1. CeCu₂Si₂ (I4/mmm): OFR2 cell length a 4.051 Å, lattice parameter c 9.707 Å; vs experiment: a = 4.1, c = 9.924 Å (ThCr2Si2 type, powder, 300 K, X-ray diffraction)
2. Mg6Zn3HgS2Te8 (Cm), -1% biaxial strain in the (100) plane: HSE06 cell length a 36.45 Å, unit-cell edge length b 4.359 Å, lattice parameter c 7.550 Å, mass density 4.516 g cm⁻³, average nearest-neighbour interatomic distance 2.636 Å, shortest Mg–neighbor distance in the first coordination shell 2.433 Å
3. Na2B8O13 (P21/c): rVV10 cell length a 8.372 Å, unit-cell edge length b 17.830 Å, lattice parameter c 6.519 Å, unit cell parameter beta 98.09 degrees
4. W3Ti2Si2C7 (R3m), at 6 GPa: r2SCAN cell length a 3.167 Å, lattice parameter c 57.59 Å, mass density 7.842 g cm⁻³, average nearest-neighbour interatomic distance 1.950 Å, shortest W–neighbor distance in the first coordination shell 1.972 Å, maximum first-shell bond length around tungsten 2.075 Å
5. Ba₂MgHgAs₄ (I4̄m2): r2SCAN cell length a 4.248 Å, lattice parameter c 23.94 Å, mass density 6.144 g cm⁻³, average nearest-neighbour interatomic distance 2.956 Å
6. TaRu3B (Pm-3m), Nb substituting for Ta, 1 in 8: r2SCAN cell length a 4.043 Å, avg. dopant–NN distance (12 neighbors) 2.863 Å, relative change in volume per atom 0.058 %
7. ScAsO₃ (R3m): r2SCAN cell length a 5.748 Å, lattice parameter c 7.619 Å, mass density 3.836 g cm⁻³, average nearest-neighbour interatomic distance 1.850 Å, avg. distance from As to its 3 NNs 1.806 Å
8. Sn₄SO₇ (R3): r2SCAN cell length a 7.588 Å, lattice parameter c 8.740 Å, mass density 7.075 g cm⁻³, average nearest-neighbour interatomic distance 2.119 Å